Calculations on Ni2CuIn intermetallic (P4/mmm) with DFT-PBEsol yield a conventional cell volume of 51.11 Å³ and a number of formula units Z of 1.
With DFT-PBE, we obtain for rock-salt hafnium monoboride (Fm-3m) a conventional cell volume of 113.1 Å³ and a number of atoms in the cell of 8.
With DFT-HSE06, we obtain for TiTaGaAl intermetallic (Pmmm) a conventional cell volume of 63.94 Å³ and a number of atoms in the cell of 4.
With DFT-PBEsol, we obtain for MgCdO2 (magnesium cadmium oxide) (C2/c) a conventional cell volume of 188.3 Å³ and a number of atoms in the cell of 16.
With r2SCAN+U, we obtain for Li2MgCoCl6 (lithium magnesium cobalt chloride) (R3) a conventional cell volume (hexagonal axes, Z = 3) of 583.8 Å³ and a volume per atom of 19.46 Å³.
Calculations on Ga2In3P3As2 (Imm2) with BEEF-vdW yield a conventional cell volume of 513.0 Å³ and a number of atoms in the cell of 20.
With DFT-r2SCAN, we obtain for MnPt2Ni2 intermetallic (C2/m) a conventional cell volume of 133.9 Å³ and a number of atoms in the cell of 10.
Calculations on Au2BaGeTe4 (I222) with DFT-PBEsol (remark: doubtful: it relaxed to a cell whose proportions differ from the given one's by over 8%) yield a conventional cell volume of 501.6 Å³ and a number of atoms in the cell of 16.
Calculations on InGa5Sb6 (indium gallium antimonide) (P3m1) with DFT-r2SCAN yield a conventional cell volume (12 atoms) of 358.3 Å³.
With r2SCAN+rVV10, we obtain for Y6Ge2PTe3 (C2/m) a conventional cell volume (24 atoms) of 643.7 Å³.
With DFT-PBEsol, we obtain for Pt6Te5S (R32) a conventional cell volume (hexagonal axes) of 742.1 Å³, a number of atoms in the cell of 36 and a volume per atom of 20.61 Å³.
With DFT (LDA), we obtain for TaNb intermetallic (Cmmm) a conventional cell volume of 68.66 Å³ and a number of formula units Z of 2.